{"compound": "Na2CdSiS4", "space_group": "I-42m", "method": "hybrid DFT (HSE06)", "net moment [μB per formula unit]": 0.00}
{"compound": "KAu4In4", "space_group": "I422", "method": "DFT (r2SCAN)", "net moment [μB per formula unit]": 0.00}
{"compound": "La3Lu4Pd2Ag3", "space_group": "P4/mmm", "method": "DFT (r2SCAN)", "net moment [μB per formula unit]": 0.00}
{"compound": "SrPd2As2", "space_group": "I4/mmm", "method": "r2SCAN+rVV10", "net moment [μB per formula unit]": 0.00}
{"compound": "La2NiN3", "space_group": "Immm", "method": "DFT (r2SCAN)", "net moment [μB per formula unit]": 1.0}
{"compound": "AlZr2Ti2TaN6", "space_group": "C2/m", "method": "DFT (r2SCAN)", "net moment [μB per formula unit]": 0.00}
{"compound": "LuRh4Zn3", "space_group": "Cmmm", "method": "DFT (r2SCAN)", "net moment [μB per formula unit]": 0.00}
{"compound": "Pr5Pd2Bi", "space_group": "I4/mcm", "method": "r2SCAN+rVV10", "remark": "4f moments left out", "net moment [μB per formula unit]": 0.00}